| Crystal | Space group | Method | Remark | Result |
|---|---|---|---|---|
| Mn$_{2}$PtO$_{6}$ | Pnnm | PBEsol+DMFT at 600 K with no U on the anions | - | DMFT absorption onset (α = 5 μm⁻¹) in the insulating state 1.3 eV; optical absorption coefficient α at λ = 633 nm (DMFT) 18.0 per μm; reflectivity at 633 nm (DMFT) 34 %; paramagnetic band gap in the DMFT optical calculation 0.5 eV; α$_{sol}$ (200 nm insulator film, DMFT) 76 % |
| Fe$_{5}$(PO$_{4}$)$_{4}$ | P-1 | PBEsol+DMFT at 600 K with no U on the anions | with a gap that is probably too wide | DMFT absorption onset (α = 5 μm⁻¹) in the insulating state 5.3 eV; optical absorption coefficient α at λ = 633 nm (DMFT) 0.0 per μm; reflectivity at 633 nm (DMFT) 7 %; α$_{sol}$ (200 nm insulator film, DMFT) 0.00 % |